CrCoGe in P-62m
functional: PBE
volume of the conventional unit cell: 117.2 Å³
number of formula units Z: 3

SiGeO4 in P21/c
functional: PBEsol
volume of the conventional unit cell: 103.4 Å³
number of formula units Z: 2

K4HfWP4 in I222
functional: r2SCAN+rVV10
volume of the conventional unit cell (Z = 2): 587.6 Å³

ScAlN2 in R-3m
functional: r2SCAN+rVV10
volume of the conventional unit cell (hexagonal axes): 117.2 Å³
number of atoms in the cell: 12

AlIn2Ga2N5 in Immm
functional: SevenNet-0 (machine-learned potential)
volume of the conventional unit cell: 222.3 Å³
number of formula units Z: 2

GeSeS in Pc
functional: rev-vdW-DF2
volume of the conventional unit cell (Z = 4): 311.4 Å³

MoMnFe in Imma
functional: r2SCAN
volume of the conventional unit cell (12 atoms): 153.2 Å³

NaCl-type zirconium monoarsenide
functional: r2SCAN
volume of the conventional unit cell (Z = 4): 162.7 Å³

In2Ga3AlP6 in Cm
functional: PET-OMat-S (machine-learned potential)
volume of the conventional unit cell: 542.9 Å³
number of atoms in the cell: 24

Zn3InScO6 in R3m
functional: PBE
volume of the conventional unit cell (hexagonal axes, Z = 3): 426.3 Å³

Ti2Ta2S5 in R3m
functional: r2SCAN+D4
volume of the conventional unit cell (hexagonal axes): 442.8 Å³
number of atoms in the cell: 27

In2CuO4 in I4/mmm
functional: r2SCAN
volume of the conventional unit cell: 160.2 Å³
number of atoms in the cell: 14

beta-quartz silicon(IV) oxide
functional: PBE
volume of the conventional unit cell (9 atoms): 128.0 Å³

IrCoNi2Al4 in I4mm
functional: PBEsol
volume of the conventional unit cell (Z = 2): 194.0 Å³
volume per atom: 12.13 Å³

SrCu2GeSe4 in Ama2
functional: HSE06
volume of the conventional unit cell: 772.8 Å³
number of atoms in the cell: 32

Li2MnTeO6 in C2
functional: r2SCAN
volume of the conventional unit cell (Z = 2): 213.6 Å³